Simulation summary

fluorite-type LaH2 by HSEsol → magnetic moment per formula unit 0.00 μB
CaOHBr in P63mc, no. 186 by r2SCAN+rVV10 → magnetic moment per formula unit 0.00 μB
CeNi4Tl in F-43m by DFT (r2SCAN) (remark: the magnetic order is undecided) → magnetic moment per formula unit 0.44 μB
Zn3CdS4 in Pmn21, no. 31 by r2SCANh → magnetic moment per formula unit 0.00 μB
Am4YO9 in Imm2, no. 44 by DFT (r2SCAN) → magnetic moment per formula unit 21.0 μB
Cr2WPt in Ama2 by DFT (r2SCAN) (remark: another spin order may be lower) → magnetic moment per formula unit 2.18 μB
DyNaO2 in Fd-3m, no. 227 by r2SCAN+rVV10 (remark: 4f moments left out) → magnetic moment per formula unit 0.00 μB
Mn5S6 in P-31c, no. 163 by OFR2 (remark: not the ground state) → magnetic moment per formula unit 13.08 μB
Ga5Ni3Ca2 in Ibam, no. 72 by DFT (r2SCAN) → magnetic moment per formula unit 0.00 μB
FeTaSi in Pnma, no. 62 by DFT (r2SCAN) → magnetic moment per formula unit 0.00 μB
CuFeO3 in R-3, no. 148 by DFT (PBEsol) (remark: not the ground state) → magnetic moment per formula unit 2.82 μB
Cs3Li2SiSe2 in P-42m by r2SCAN+rVV10 → magnetic moment per formula unit 0.00 μB
VHgF5 in C2/c, no. 15 by DFT (r2SCAN) → magnetic moment per formula unit 0.00 μB
CsAsCl4 in P21, no. 4 by DFT (r2SCAN) → magnetic moment per formula unit 0.00 μB
Co3Mo3N in Fd-3m, no. 227 by DFT (r2SCAN) → magnetic moment per formula unit 6.04 μB
Re3VTa2 in P63/mmc, no. 194 by DFT (r2SCAN) → magnetic moment per formula unit 0.00 μB